{"compound": "Mn₃Ge", "space_group": "#194", "method": "GGA-PBE", "volume of the conventional unit cell (Z = 2) [Å³]": 96.37}
{"compound": "Eu₃O₄Cl", "space_group": "#119", "method": "r²SCAN", "unit cell volume [Å³]": 297.6, "number of formula units Z": 2, "volume per atom [Å³]": 18.60}
{"compound": "Y₂NiZnSi₂", "space_group": "#25", "method": "GGA-PBEsol", "unit cell volume (Z = 1) [Å³]": 110.3}
{"compound": "CrB-type PrNi", "method": "MS2", "unit cell volume [Å³]": 170.6, "number of atoms in the cell": 8}
{"compound": "layered perovskite NaLaTiO₄", "method": "r²SCAN", "unit cell volume (Z = 2) [Å³]": 185.1}
{"compound": "SrPd₂As₂", "space_group": "#139", "method": "r²SCAN+rVV10", "unit-cell volume (Z = 2) [Å³]": 196.0, "volume per atom [Å³]": 19.60}
{"compound": "PtNiIrAl3", "space_group": "P4mm", "method": "HISS+SOC", "unit cell volume [Å³]": 78.10, "number of atoms in the cell": 6}
{"compound": "vacancy-ordered double perovskite rubidium hexachlorostannate(IV)", "method": "PET-MAD-S 1.6 (machine-learned potential)", "unit cell volume [Å³]": 1047, "number of formula units Z": 4, "volume per atom [Å³]": 29.09}
{"compound": "Sr2ThCu2S5", "space_group": "C2/m", "method": "MACE-MPA-0 (machine-learned potential)", "unit-cell volume [Å³]": 456.8, "number of formula units Z": 2}
{"compound": "SnO₂ (stannic oxide)", "space_group": "#180", "method": "GGA-PBE", "cell volume (Z = 3) [Å³]": 209.0, "volume per atom [Å³]": 23.22}
{"compound": "Ti2V3C5", "space_group": "C2/m", "method": "r²SCAN", "unit cell volume [Å³]": 187.2, "number of atoms in the cell": 20, "volume per atom [Å³]": 9.360}
{"compound": "NaZnAs", "space_group": "#129", "method": "SevenNet-0 (machine-learned potential)", "unit-cell volume (6 atoms) [Å³]": 124.0}